Simulation summary

Mg1 Sc3 Zn1, slab cut parallel to the (010) plane, film thickness ca. 10 Å, Miller indices {001} referred to the underlying tetragonal lattice | DFT (PBEsol) | density of states N(E) averaged over approximately EF ± 0.2 eV 1.354 states/eV per atom